cubic cadmium rhodium oxide CdRh2O4 [Fd-3m] | r²SCAN | incompressibility: 189 GPa